- Co$_2$Sr$_3$Ge$_7$ (Cmmm): DFT (r2SCAN) hull distance 136 meV/atom, cohesive energy 3.81 eV/atom, total density of states (TDOS) at E$_F$ 0.53 per eV per atom, band-structure Sommerfeld coefficient γ$_{band}$ 14.9 mJ/(mol K²), crystal density 6.03 g cm⁻³
- RuI$_3$ (P$\bar{3}$1m): PBEsol+DMFT electronic heat capacity coefficient 27.504 mJ/(mol K²)
- IrWP (Pnma): DFT (r2SCAN) hull distance 189 meV/atom, cohesive energy 6.48 eV/atom, total density of states (TDOS) at E$_F$ 0.14 per eV per atom, band-structure Sommerfeld coefficient γ$_{band}$ 1.02 mJ/(mol K²), crystal density 16.19 g cm⁻³, ΔE$_f$ with SOC -0.287 eV/atom
- In$_3$Pt$_2$Rh$_2$Sc (Cm): PBEsol+DMFT (remark: doubtful: the cells may differ in a second way, such as a distortion that only some of them made, so their differences needn't come from the stated change) electronic heat capacity coefficient 6.648 mJ/(mol K²)
- PtLa$_4$PTe$_2$ (P2/m): r²SCAN+rVV10 hull distance 56 meV/atom, cohesive energy 5.62 eV/atom, total density of states (TDOS) at E$_F$ 0.75 per eV per atom, band-structure Sommerfeld coefficient γ$_{band}$ 14.24 mJ/(mol K²), crystal density 7.00 g cm⁻³, ΔE$_f$ with SOC -1.665 eV/atom
- UAg$_6$F$_{12}$ (R$\bar{3}$): DFT (r2SCAN) hull distance 48 meV/atom, cohesive energy 3.74 eV/atom, total density of states (TDOS) at E$_F$ 0.36 per eV per atom, band-structure Sommerfeld coefficient γ$_{band}$ 16.1 mJ/(mol K²), crystal density 5.97 g cm⁻³, ΔE$_f$ with SOC -1.999 eV/atom
- InZr3N5 (Cmcm): PET-MAD, harmonic, on a structure that the potential relaxed and DFT didn't ω$_{upper}$/ω$_{lower}$ of the lowest phonon gap (MLIP, 1 if none) 1, vibrational zero-point energy calculated with a machine learning force field 65.2 meV/atom, S$_{vib}$ (298 K, MLIP) 172.8 J/(mol K)
- Ba$_4$O$_3$ (R$\bar{3}$m): r²SCAN+rVV10 hull distance 44 meV/atom, cohesive energy 4.88 eV/atom, total density of states (TDOS) at E$_F$ 0.40 per eV per atom, band-structure Sommerfeld coefficient γ$_{band}$ 6.51 mJ/(mol K²), crystal density 5.50 g cm⁻³